With DD-RSH-CAM, we obtain for monoclinic HgSb₂SeSCl₂ (space group Cm, no. 8) (under biaxial strain of -2% in the (100) plane) a theoretical minimum vertical band gap of 2.061 eV.
Calculations on C10H6Tl2F4N4 (space group C2/m) with SCAN0 yield a theoretical minimum vertical band gap of 3.834 eV.
With B3PW91, we obtain for baddeleyite titanium dioxide (under biaxial strain of -1.5% in the (001) plane) a theoretical minimum vertical band gap of 4.189 eV. Experimentally, unstrained TiO2 (anatase, I41/amd) has a smallest direct gap of 3.5 eV.
Calculations on orthorhombic ordered AlP₀.₇₅Sb₀.₂₅ (space group Amm2, no. 38) (uniaxial [100] strain of +1%) with vdW-DF3-opt2 yield a theoretical minimum vertical band gap of 0.641 eV.
With HSE06, we obtain for rhombohedral LuZn₃InO₆ (space group R3m, no. 160) a theoretical minimum vertical band gap of 2.732 eV.
Calculations on orthorhombic zinc indate (space group Imma, no. 74) with PBEsol yield a theoretical minimum vertical band gap of 0.339 eV.
Calculations on monoclinic ordered Cd₀.₅Zn₀.₅Se₀.₇₅Te₀.₂₅ (space group Pm, no. 6) with B1WC yield a theoretical minimum vertical band gap of 1.618 eV.
Calculations on orthorhombic carbon dioxide (space group Cmce, no. 64) (external pressure of 1 GPa) with PBE0 yield a theoretical minimum vertical band gap of 10.03 eV.